Simulation summary

Formula, Space group, Functional, Result
Ba4SnP4, "P42/nmc, No. 137", r2SCAN+rVV10, zz component of the P electric-field-gradient tensor in its principal axis system 8.60 ×10²¹ V/m²; ηQ(P) 0.29
Y7C2Bi3, "Cmmm, No. 65", r2SCAN+rVV10, zz component of the C electric-field-gradient tensor in its principal axis system -0.44 ×10²¹ V/m²; ηQ(C) 0.83
Bi2PtO4, "P4/ncc, No. 130", DFT (r2SCAN), zz component of the Bi electric-field-gradient tensor in its principal axis system -55.4 ×10²¹ V/m²; ηQ(Bi) 0.60; Bi NQCC (absolute value) 565 MHz; frequency of the uppermost Bi NQR line 91.4 MHz; zz component of the O electric-field-gradient tensor in its principal axis system -7.04 ×10²¹ V/m²; ηQ(O) 0.45
Sr2Cu4Zn3Ga, "P-4m2, No. 115", DFT (r2SCAN), zz component of the Sr electric-field-gradient tensor in its principal axis system -0.58 ×10²¹ V/m²; ηQ(Sr) 0.28; Sr NQCC (absolute value) 4.29 MHz; frequency of the uppermost Sr NQR line 0.710 MHz; zz component of the Ga electric-field-gradient tensor in its principal axis system -0.43 ×10²¹ V/m²; ηQ(Ga) 0.00
Mg3Ni4Al, "P4/mmm, No. 123", DFT (r2SCAN), zz component of the Al electric-field-gradient tensor in its principal axis system -0.06 ×10²¹ V/m²; ηQ(Al) 0.00; Al NQCC (absolute value) 0.205 MHz; frequency of the uppermost Al NQR line 0.062 MHz
RuI2Cl, "Amm2, No. 38", r2SCAN+rVV10, zz component of the Ru electric-field-gradient tensor in its principal axis system 15.3 ×10²¹ V/m²; ηQ(Ru) 0.07; Ru NQCC (absolute value) 170 MHz; frequency of the uppermost Ru NQR line 50.8 MHz; zz component of the Cl electric-field-gradient tensor in its principal axis system -20.3 ×10²¹ V/m²; ηQ(Cl) 0.09
Er7C2NI12, "P-1, No. 2", r2SCAN+rVV10, zz component of the N electric-field-gradient tensor in its principal axis system 1.09 ×10²¹ V/m²; ηQ(N) 0.24; N NQCC (absolute value) 0.539 MHz; frequency of the uppermost N NQR line 0.437 MHz
Ni3(BO3)2, Pnnm, r2SCAN+U, zz component of the B electric-field-gradient tensor in its principal axis system 2.91 ×10²¹ V/m²; ηQ(B) 0.02; B NQCC (absolute value) 2.86 MHz; frequency of the uppermost B NQR line 1.43 MHz
SrYIn, "I4/mmm, No. 139", DFT (r2SCAN), zz component of the Sr electric-field-gradient tensor in its principal axis system -0.01 ×10²¹ V/m²; zz component of the Y electric-field-gradient tensor in its principal axis system -8.40 ×10²¹ V/m²; ηQ(Y) 0.04; zz component of the In electric-field-gradient tensor in its principal axis system 16.7 ×10²¹ V/m²; ηQ(In) 0.00; In NQCC (absolute value) 312 MHz
CuNO3, R-3c, DFT (r2SCAN), zz component of the Cu electric-field-gradient tensor in its principal axis system -1.32 ×10²¹ V/m²; ηQ(Cu) 0.00; Cu NQCC (absolute value) 7.02 MHz; frequency of the uppermost Cu NQR line 3.51 MHz; zz component of the N electric-field-gradient tensor in its principal axis system -5.32 ×10²¹ V/m²; ηQ(N) 0.00
Ti2Rh2Zn3, C2/m, DFT (r2SCAN), zz component of the Ti electric-field-gradient tensor in its principal axis system 3.14 ×10²¹ V/m²; ηQ(Ti) 0.08; Ti NQCC (absolute value) 18.8 MHz; frequency of the uppermost Ti NQR line 4.02 MHz; zz component of the Rh electric-field-gradient tensor in its principal axis system 5.22 ×10²¹ V/m²; ηQ(Rh) 0.26
TiIr5Al4, "P4/mmm, No. 123", DFT (r2SCAN), zz component of the Ti electric-field-gradient tensor in its principal axis system -0.58 ×10²¹ V/m²; ηQ(Ti) 0.00; Ti NQCC (absolute value) 3.49 MHz; frequency of the uppermost Ti NQR line 0.747 MHz
InPS4, P21/c, r2SCAN+rVV10, zz component of the In electric-field-gradient tensor in its principal axis system 11.8 ×10²¹ V/m²; ηQ(In) 0.35; In NQCC (absolute value) 221 MHz; frequency of the uppermost In NQR line 36.5 MHz; zz component of the P electric-field-gradient tensor in its principal axis system 0.64 ×10²¹ V/m²; ηQ(P) 0.21
C11H8BrN3O, P-1, r2SCAN+rVV10, zz component of the O electric-field-gradient tensor in its principal axis system -15.4 ×10²¹ V/m²; ηQ(O) 0.19; O NQCC (absolute value) 9.54 MHz; frequency of the uppermost O NQR line 2.84 MHz; zz component of the Br electric-field-gradient tensor in its principal axis system 73.8 ×10²¹ V/m²; ηQ(Br) 0.05
Cr2V2OF6, Fd-3m, r2SCAN+U, zz component of the Cr electric-field-gradient tensor in its principal axis system 6.95 ×10²¹ V/m²; ηQ(Cr) 0.04; Cr NQCC (absolute value) 25.2 MHz; frequency of the uppermost Cr NQR line 12.6 MHz; zz component of the V electric-field-gradient tensor in its principal axis system 2.78 ×10²¹ V/m²; ηQ(V) 0.00
LaMn4Se8, "R-3m, No. 166", r2SCAN+rVV10, zz component of the La electric-field-gradient tensor in its principal axis system -12.2 ×10²¹ V/m²; ηQ(La) 0.00; La NQCC (absolute value) 60.8 MHz; frequency of the uppermost La NQR line 13.0 MHz
Ba3Pd2Sn2, "Pbcm, No. 57", DFT (r2SCAN), zz component of the Pd electric-field-gradient tensor in its principal axis system 13.9 ×10²¹ V/m²; ηQ(Pd) 0.41; Pd NQCC (absolute value) 221 MHz; frequency of the uppermost Pd NQR line 64.4 MHz
Cs4OIBr, "P21/m, No. 11", r2SCAN+rVV10, zz component of the O electric-field-gradient tensor in its principal axis system -1.04 ×10²¹ V/m²; ηQ(O) 0.45; O NQCC (absolute value) 0.641 MHz; frequency of the uppermost O NQR line 0.186 MHz; zz component of the I electric-field-gradient tensor in its principal axis system -3.99 ×10²¹ V/m²; ηQ(I) 0.87
Sc4AuCSb, "Cmcm, No. 63", DFT (r2SCAN), zz component of the C electric-field-gradient tensor in its principal axis system 0.60 ×10²¹ V/m²; ηQ(C) 0.45; zz component of the Sb electric-field-gradient tensor in its principal axis system -8.36 ×10²¹ V/m²; ηQ(Sb) 0.03; Sb NQCC (absolute value) 110 MHz; frequency of the uppermost Sb NQR line 32.9 MHz
Ca3Ta2O8, "C2/c, No. 15", DFT (r2SCAN), zz component of the Ta electric-field-gradient tensor in its principal axis system -17.3 ×10²¹ V/m²; ηQ(Ta) 0.74; Ta NQCC (absolute value) 1328 MHz; frequency of the uppermost Ta NQR line 268 MHz
Ti3Pd3GeSi2, "P-62m, No. 189", DFT (r2SCAN), zz component of the Si electric-field-gradient tensor in its principal axis system -0.22 ×10²¹ V/m²; ηQ(Si) 0.00
C20H34N6NiO4, P-1, r2SCAN+rVV10, zz component of the Ni electric-field-gradient tensor in its principal axis system 9.51 ×10²¹ V/m²; ηQ(Ni) 0.26; Ni NQCC (absolute value) 37.3 MHz; frequency of the uppermost Ni NQR line 18.8 MHz
C16H11Cl7CoN3, "P-1, No. 2", r2SCAN+rVV10, zz component of the Co electric-field-gradient tensor in its principal axis system 5.17 ×10²¹ V/m²; ηQ(Co) 0.14; Co NQCC (absolute value) 52.5 MHz; frequency of the uppermost Co NQR line 11.2 MHz
RbBiTi2O6, "C2/c, No. 15", DFT (r2SCAN), zz component of the Rb electric-field-gradient tensor in its principal axis system 5.06 ×10²¹ V/m²; ηQ(Rb) 0.80; Rb NQCC (absolute value) 16.3 MHz; frequency of the uppermost Rb NQR line 9.00 MHz; zz component of the Bi electric-field-gradient tensor in its principal axis system -47.5 ×10²¹ V/m²; ηQ(Bi) 0.21
Tl2Cr2GeTe6, C2/m, r2SCAN+rVV10, zz component of the Tl electric-field-gradient tensor in its principal axis system -6.97 ×10²¹ V/m²; ηQ(Tl) 0.10; zz component of the Cr electric-field-gradient tensor in its principal axis system 0.97 ×10²¹ V/m²; ηQ(Cr) 0.53; Cr NQCC (absolute value) 3.50 MHz; frequency of the uppermost Cr NQR line 1.83 MHz
Ag4Au3Sn, "Immm, No. 71", DFT (r2SCAN), zz component of the Sn electric-field-gradient tensor in its principal axis system -6.23 ×10²¹ V/m²; ηQ(Sn) 0.74
Rb3TeBr, "Pnma, No. 62", r2SCAN+rVV10, zz component of the Te electric-field-gradient tensor in its principal axis system -4.61 ×10²¹ V/m²; ηQ(Te) 0.73; zz component of the Br electric-field-gradient tensor in its principal axis system 2.89 ×10²¹ V/m²; ηQ(Br) 0.27; Br NQCC (absolute value) 21.6 MHz; frequency of the uppermost Br NQR line 10.9 MHz
Ba3Ga2Pb2, Immm, DFT (r2SCAN), zz component of the Ga electric-field-gradient tensor in its principal axis system -3.70 ×10²¹ V/m²; ηQ(Ga) 0.56; Ga NQCC (absolute value) 15.3 MHz; frequency of the uppermost Ga NQR line 8.04 MHz; zz component of the Pb electric-field-gradient tensor in its principal axis system -30.1 ×10²¹ V/m²; ηQ(Pb) 0.67
C6H12CaO14P2, "P-1, No. 2", r2SCAN+rVV10, zz component of the Ca electric-field-gradient tensor in its principal axis system 3.30 ×10²¹ V/m²; ηQ(Ca) 0.64; Ca NQCC (absolute value) 3.25 MHz; frequency of the uppermost Ca NQR line 0.667 MHz; zz component of the P electric-field-gradient tensor in its principal axis system -5.91 ×10²¹ V/m²; ηQ(P) 0.85
Pd6Pt3Al, "P21/m, No. 11", DFT (r2SCAN), zz component of the Al electric-field-gradient tensor in its principal axis system 0.75 ×10²¹ V/m²; ηQ(Al) 0.93; Al NQCC (absolute value) 2.66 MHz; frequency of the uppermost Al NQR line 0.711 MHz
Ca2PtIn6, "P-3m1, No. 164", DFT (r2SCAN), zz component of the Ca electric-field-gradient tensor in its principal axis system 1.18 ×10²¹ V/m²; ηQ(Ca) 0.00; Ca NQCC (absolute value) 1.16 MHz; frequency of the uppermost Ca NQR line 0.249 MHz; zz component of the In electric-field-gradient tensor in its principal axis system -6.11 ×10²¹ V/m²; ηQ(In) 0.36
La4NiAl12, Im-3m, DFT (r2SCAN), zz component of the La electric-field-gradient tensor in its principal axis system 5.44 ×10²¹ V/m²; ηQ(La) 0.00; La NQCC (absolute value) 27.1 MHz; frequency of the uppermost La NQR line 5.80 MHz; zz component of the Ni electric-field-gradient tensor in its principal axis system 0.00 ×10²¹ V/m²